DFT results

According to DFT (r2SCAN), NbTiGe (Ima2, No. 46) has a phonon-limited resistivity at 300 K of 33.9 μΩ cm. At the hybrid DFT (HSE06) level, VNa8P4 (Fd-3m, No. 227) shows a calculated gap of one spin of 2.25 eV. At the r2SCAN+rVV10 level, CuBa2Te2F2 (P-4m2, No. 115) shows a permittivity at 633 nm (ε1) of 4.5 and a permittivity at 633 nm (ε2) of 2.1. At the hybrid DFT (HSE06) level, Na3AlF7 (P-1) shows a sizes of the largest moments within atomic spheres (F) of 0.67 μB. According to DD-RSH-CAM, Nd2O2CN2 (P-3m1, No. 164) (remark: 4f levels left out) has a calculated band gap of 6.02 eV. At the r2SCAN+rVV10 level, CuAl(001) (C2/m) on top of Bi2Te3(0001) (R-3m) shows a shortest distance across of 2.51 Å. According to r2SCAN+rVV10, AcNd2Na3Te6 (C2/m, No. 12) (remark: 4f levels left out) has a calculated least direct gap of 1.99 eV, a calculated band gap with spin-orbit coupling of 1.33 eV and a calculated least direct gap with spin-orbit coupling of 1.88 eV. According to DFT (r2SCAN), In3ZrY12 (P4/mmm, No. 123) has a magnetisation of 0.079 T and a spin polarisation at Fermi level of 55 %.